Calculated properties

| compound | symmetry | method | remark | result |
|---|---|---|---|---|
| Ti2Ho2O7 pyrochlore | - | r2SCAN | without LO-TO splitting | top zone-centre optical mode 792 cm⁻¹ |
| RbBa2N15 | P2/c | HSE06 | - | theoretical smallest direct gap 5.18 eV; bandgap calculated with spin–orbit coupling (SOC) 5.10 eV |
| Al2IrLa | R-3m | r2SCAN | - | plasma energy 5.01 eV; rms electron group velocity at EF 5.54 ×10⁵ m/s; ρλ 11.5 ×10⁻¹⁶ Ω m²; lowest Drude plasma frequency 3.11 eV; ħω_p (max) 5.73 eV; ρλ product along the best axis 9.03 ×10⁻¹⁶ Ω m² |
| TmTe2 | P4/nmm | r2SCAN+rVV10 | - | volume 28.0 A^3/atom |
| Zr2SeS3 | Pmn21 | r2SCAN with spin–orbit coupling | The undoped crystal's own electrons and holes change the coefficient by 10 μV/K or more up to 10¹⁸ per cm³ at 900 K, and the second set's often at heavier doping and lower temperature too. Those values hang on the gap, and on giving electrons and holes the same relaxation time. r2SCAN usually makes a gap too narrow. HSE06 gives these bands a gap of 1.45 eV | thermoelectric power of the undoped crystal at 600 K with density-of-states scattering 516 μV/K; thermoelectric power of the undoped crystal at 900 K with density-of-states scattering 305 μV/K |
| K4RbCs3Cl8 | R-3m | HSE06 | - | bandgap calculated with spin–orbit coupling (SOC) 6.28 eV |
| TlFr2F4 | I4/mmm | r2SCAN | - | position of the reflectivity dip 630 nm; reflectance at the dip minimum 3 % |
| MgB9N | R-3m | r2SCAN | - | αa (300 K) 3.6 ×10⁻⁶ K⁻¹; linear thermal expansion coefficient αb at 300 K 3.6 ×10⁻⁶ K⁻¹; linear thermal expansion coefficient along the c axis at 300 K 5.9 ×10⁻⁶ K⁻¹ |